1. Sr2Cu2CoO2Se2 (I4/mmm): r²SCAN+rVV10 total spin moment per formula unit 0.00 μB
2. SrHgSn (P63mc): r²SCAN+rVV10 total spin moment per formula unit 0.00 μB
3. ZnBe2O3 (Cmcm): r²SCANh total spin moment per formula unit 0.00 μB
4. Ti2ReB2 (P4/mbm): r2SCAN total spin moment per formula unit 0.00 μB
5. U2CrN3 (Immm): PBEsol (remark: other calculations of this phase find no net moment) total spin moment per formula unit 1.59 μB
6. Li2Sr2Ge5O13 (P-1): r2SCAN total spin moment per formula unit 0.00 μB
7. Ag2PbBr4 (C2/m): r2SCAN total spin moment per formula unit 0.00 μB
8. Sc4TaN5 (Immm): r2SCAN total spin moment per formula unit 0.00 μB
9. Cu16TaP15N32 (I-4): r²SCANh total spin moment per formula unit 0.00 μB
10. Co3Ni (C2/m): LAK total spin moment per formula unit 6.27 μB
11. CrSbF8 (C2221): r²SCAN+U total spin moment per formula unit 0.00 μB
12. Ra2ZnWO6 (R-3m): r2SCAN total spin moment per formula unit 0.00 μB
13. Sc2CoGa (P4/mmm): HSE06 (remark: other calculations of this phase find no net moment) total spin moment per formula unit 1.04 μB
14. wurtzite gallium mononitride (P63mc): HSE06 total spin moment per formula unit 0.00 μB
15. KGeNbO5 (P-1): r²SCAN+rVV10 total spin moment per formula unit 0.00 μB
16. orthorhombic CaTiO3 (Pnma): r2SCAN total spin moment per formula unit 0.00 μB